Computed values

At the r2SCAN meta-GGA level, Ca1 Ir2 Zn3 (space group Cmcm, #63) shows an orbital-resolved DOS at E_F for Ca 3d (eV⁻¹ per Ca atom) of 0.27, an orbital-resolved DOS at E_F for Ir 5d (eV⁻¹ per Ir atom) of 0.66 and an orbital-resolved DOS at E_F for Zn 3d (eV⁻¹ per Zn atom) of 0.019.

At the r2SCAN meta-GGA level, Co1 Fe1 Nb1 Zn1 (space group F4̄3m, #216) shows an orbital-resolved DOS at E_F for Nb 4d (eV⁻¹ per Nb atom) of 0.25, an orbital-resolved DOS at E_F for Fe 3d (eV⁻¹ per Fe atom) of 0.79, an orbital-resolved DOS at E_F for Co 3d (eV⁻¹ per Co atom) of 0.37 and an orbital-resolved DOS at E_F for Zn 3d (eV⁻¹ per Zn atom) of 0.015.

According to r2SCAN meta-GGA, Au2 Ta1 Zn1 (space group P4/mmm, #123) has an orbital-resolved DOS at E_F for Ta 5d (eV⁻¹ per Ta atom) of 1.42, an orbital-resolved DOS at E_F for Au 5d (eV⁻¹ per Au atom) of 0.16 and an orbital-resolved DOS at E_F for Zn 3d (eV⁻¹ per Zn atom) of 0.007.

At the r2SCAN meta-GGA level, Sc3HfAl8 (space group P3m1) shows an orbital-resolved DOS at E_F for Sc 3d (eV⁻¹ per Sc atom) of 0.90, an orbital-resolved DOS at E_F for Hf 5d (eV⁻¹ per Hf atom) of 0.98 and an orbital-resolved DOS at E_F for Al 3p (eV⁻¹ per Al atom) of 0.16.

According to r2SCAN meta-GGA, Pd1 Sn1 Te1 (space group Pbca, #61) has an orbital-resolved DOS at E_F for Pd 4d (eV⁻¹ per Pd atom) of 0.099, an orbital-resolved DOS at E_F for Sn 5s (eV⁻¹ per Sn atom) of 0.042, an orbital-resolved DOS at E_F for Sn 5p (eV⁻¹ per Sn atom) of 0.076, an orbital-resolved DOS at E_F for Te 5s (eV⁻¹ per Te atom) of 0.009 and an orbital-resolved DOS at E_F for Te 5p (eV⁻¹ per Te atom) of 0.23.

According to r2SCAN meta-GGA, HfZrPd2Cu2Ga2 (space group P-4m2) has an orbital-resolved DOS at E_F for Hf 5d (eV⁻¹ per Hf atom) of 0.64, an orbital-resolved DOS at E_F for Zr 4d (eV⁻¹ per Zr atom) of 0.71, an orbital-resolved DOS at E_F for Pd 4d (eV⁻¹ per Pd atom) of 0.16, an orbital-resolved DOS at E_F for Cu 3d (eV⁻¹ per Cu atom) of 0.13, an orbital-resolved DOS at E_F for Ga 4s (eV⁻¹ per Ga atom) of 0.015 and an orbital-resolved DOS at E_F for Ga 4p (eV⁻¹ per Ga atom) of 0.24.

At the r2SCAN meta-GGA level, Co3 Ga1 Mg2 (space group P6₃/mmc, #194) shows an orbital-resolved DOS at E_F for Co 3d (eV⁻¹ per Co atom) of 0.40, an orbital-resolved DOS at E_F for Ga 4s (eV⁻¹ per Ga atom) of 0.012 and an orbital-resolved DOS at E_F for Ga 4p (eV⁻¹ per Ga atom) of 0.29.

According to r2SCAN meta-GGA, Ba3RhSn3 (space group C2/m) has an orbital-resolved DOS at E_F for Ba 5d (eV⁻¹ per Ba atom) of 0.33, an orbital-resolved DOS at E_F for Rh 4d (eV⁻¹ per Rh atom) of 0.56, an orbital-resolved DOS at E_F for Sn 5s (eV⁻¹ per Sn atom) of 0.020 and an orbital-resolved DOS at E_F for Sn 5p (eV⁻¹ per Sn atom) of 0.38.

According to r2SCAN meta-GGA, Cu1 Hf6 Zn5 (space group Immm, #71) has an orbital-resolved DOS at E_F for Hf 5d (eV⁻¹ per Hf atom) of 0.89, an orbital-resolved DOS at E_F for Cu 3d (eV⁻¹ per Cu atom) of 0.22 and an orbital-resolved DOS at E_F for Zn 3d (eV⁻¹ per Zn atom) of 0.012.

At the r2SCAN meta-GGA level, C4 Nb1 Zr3 (space group R3̄m, #166) shows an orbital-resolved DOS at E_F for Zr 4d (eV⁻¹ per Zr atom) of 0.18, an orbital-resolved DOS at E_F for Nb 4d (eV⁻¹ per Nb atom) of 0.67 and an orbital-resolved DOS at E_F for C 2p (eV⁻¹ per C atom) of 0.18.

At the r2SCAN meta-GGA level, B1 Ni4 Y1 (space group P6/mmm, #191) shows an orbital-resolved DOS at E_F for Y 4d (eV⁻¹ per Y atom) of 0.28, an orbital-resolved DOS at E_F for Ni 3d (eV⁻¹ per Ni atom) of 0.35 and an orbital-resolved DOS at E_F for B 2p (eV⁻¹ per B atom) of 0.22.

At the r2SCAN meta-GGA level, Heusler Fe2TiSn (space group Fm-3m) shows an orbital-resolved DOS at E_F for Fe 3d (eV⁻¹ per Fe atom) of 0.83, an orbital-resolved DOS at E_F for Ti 3d (eV⁻¹ per Ti atom) of 0.32, an orbital-resolved DOS at E_F for Sn 5s (eV⁻¹ per Sn atom) of 0.008 and an orbital-resolved DOS at E_F for Sn 5p (eV⁻¹ per Sn atom) of 0.093.